[r2SCAN] Ca2ZnAsP (space group Cmc21): cell volume = 454.8 Å³, number of atoms in the cell = 20
[PBEsol] As4BeGe2Mg (space group I-42m, #121): cell volume V = 351.8 Å³, number of atoms in the cell = 16, volume per atom = 21.99 Å³
[PBEsol+U] FeGd3In (space group Pm-3m, #221) (remark: doubtful): unit cell volume (Z = 1) = 131.0 Å³
[PBEsol] Ag2CdS2SiTe2 (space group Fmm2, #42): unit cell volume = 824.5 Å³, number of formula units Z = 4, volume per atom = 25.77 Å³
[RPBE] NaS2Yb (space group R-3m, #166): volume of the unit cell (hexagonal axes, Z = 3) = 283.4 Å³
[rVV10] Mo2S6Sn (space group P-3m1, #164): unit cell volume (9 atoms) = 180.7 Å³, volume per atom = 20.08 Å³
[HSE06] TlThNS (space group P-3m1): volume of the unit cell = 194.6 Å³, number of formula units Z = 2, volume per atom = 24.32 Å³
[r2SCAN] ZrPdPtTl (space group F-43m): cell volume V (Z = 4) = 293.7 Å³